Calculated properties

2H-AlN, $\mathrm{Ca_{Al}}$–$\mathrm{Zn_{Al}}$ center by HSE06 (remark: another spin is within 0.1 eV) → net spin moment (charge +1) 1 μB
CaC2 (I4/mmm) by HSE06 → electronic permittivity 3.56, refractive index 1.89, birefringence 0.223, reflectance below the gap 0.094, electronic polarisability 5.25 Å³ per formula unit [expt.: refractive index 1.75 (tetragonal, at 589 nm, single value), size of the birefringence 0.05 (at 589 nm)]
Rb$_2$HgAcF$_8$ (P-1) by r2SCAN → electron density of states mass 11 m_e, effective density of conduction states at 300 K 8.7e+20 per cm³, distance to the next conduction band of its spin 3.86 eV, distance to the conduction bottom of the other spin 3.68 eV, hole mass 35 m_e, hole density of states mass 13 m_e
Y$_5$ZnS$_4$ (I4/m) by r2SCAN → unscreened plasma energy of free electrons 2.71 eV, lowest plasmon 15.30 eV, plasmonic quality −ε1/ε2 at 633 nm 0.39, sunlight absorbed by an opaque piece 49 %, daylight through a 10 nm film 46 %, width of hyperbolic range 0.00 eV